melt-quenched amorphous 66.7SiO2·26Ta2O5·7.3Sc2O3 was studied in DFT (r2SCAN) (remark: a learned potential made the glass), where its form. energy equals -3.005 eV per atom.

Within DFT (r2SCAN), melt-quenched amorphous Si0.73Sc0.2La0.07O1.288N0.385 (remark: a learned potential made the glass) is found to have a form. energy of -2.619 eV per atom.

amorphous Si49Y29Sc22 oxide was studied in DFT (r2SCAN) (remark: a learned potential made the glass), where its form. energy equals -3.339 eV per atom.

melt-quenched amorphous 30.1La2O3·60.1SiO2·9.8Y2O3 was studied in DFT (r2SCAN) (remark: a learned potential made the glass), where its form. energy equals -3.429 eV per atom.

Within DFT (r2SCAN), melt-quenched amorphous Al0.46Si0.4Ta0.14O1.503N0.225 (remark: a learned potential made the glass) is found to have a form. energy of -2.726 eV per atom.

Within r2SCAN+D3, amorphous Ge30As12Te33.6Se24.4 (remark: a learned potential made the glass) is found to have a form. energy of -0.014 eV per atom.

melt-quenched amorphous Ga9Ge13Te78 was studied in r2SCAN+D3 (remark: a learned potential made the glass), where its form. energy equals -0.008 eV per atom.

Within r2SCAN+D3, amorphous Ge28Se55.4Te16.6 (remark: a learned potential made the glass) is found to have a form. energy of -0.126 eV per atom.